DFT results

L21 InCo2Cr
functional: r2SCAN meta-GGA
remark: other calculations of this phase find no net moment
net moment: 3.73 μB/formula unit

Zn7AuO16 (#2)
functional: r2SCAN meta-GGA
net moment: 0.00 μB/formula unit

Cr2Te2BrCl (#25)
functional: r²SCAN+rVV10
remark: the magnetic order is undecided
net moment: 6.16 μB/formula unit

Ga2Mn2Si (#164)
functional: r2SCAN meta-GGA
net moment: 4.87 μB/formula unit

Zn2Ni9Nb (#123)
functional: DFT (PBE)
remark: another spin order may be lower
net moment: 1.63 μB/formula unit

FeCaAs2 (#11)
functional: r2SCAN meta-GGA
net moment: 0.00 μB/formula unit

Mn2LaGe2 (#69)
functional: DFT-LDA
remark: another spin order may be lower
net moment: 4.64 μB/formula unit

ReMgN3 (#4)
functional: r2SCAN meta-GGA
net moment: 0.00 μB/formula unit

AuCuS (#57)
functional: r2SCAN meta-GGA
net moment: 0.00 μB/formula unit

Ru4Cu3O12 (#204)
functional: r2SCAN meta-GGA
net moment: 7.00 μB/formula unit

AcBi3S6 (P21/m)
functional: r2SCAN meta-GGA
net moment: 0.00 μB/formula unit

gadolinium aluminate (#156)
functional: r²SCANh
remark: another spin order may be lower
net moment: 7.0 μB/formula unit

NaSn2Te3 (C2/m)
functional: r²SCAN+rVV10
net moment: 0.00 μB/formula unit

chromium(VI) oxide (#40)
functional: r²SCAN+U
net moment: 0.00 μB/formula unit

Be2Ta3 (#127)
functional: r2SCAN meta-GGA
net moment: 0.00 μB/formula unit

ScBi3V2O9 (C2/m)
functional: HSE06 hybrid DFT
remark: another spin order may be lower
net moment: 1.96 μB/formula unit

Hg2CuS2I (#36)
functional: r²SCAN+rVV10
net moment: 0.00 μB/formula unit

Ag2PdO3 (Imma)
functional: r2SCAN meta-GGA
net moment: 0.00 μB/formula unit

BaAlO4B (#56)
functional: r2SCAN meta-GGA
net moment: 0.00 μB/formula unit

Zr7C3S6 (#162)
functional: r2SCAN meta-GGA
net moment: 0.00 μB/formula unit

Ba2Si2HF (Amm2)
functional: r2SCAN meta-GGA
net moment: 0.00 μB/formula unit

PdNi2 (#187)
functional: r2SCAN meta-GGA
remark: another spin order may be lower
net moment: 1.76 μB/formula unit

lead zirconium oxide (#87)
functional: HSEsol
net moment: 0.00 μB/formula unit

Pd4Ni5 (#139)
functional: r2SCAN meta-GGA
net moment: 5.48 μB/formula unit